Simulation summary

Task: estimate the r2SCAN result for a calcium dopant on a gallium site next to a carbon dopant on a nitrogen site in hexagonal gallium mononitride.
Answer: metastable (2+/3+) level relative to the valence band maximum -0.03 eV, metastable (+/2+) level relative to the valence band maximum 0.50 eV, metastable (0/+) level relative to the valence band maximum -0.04 eV and metastable (-/0) level relative to the valence band maximum 0.20 eV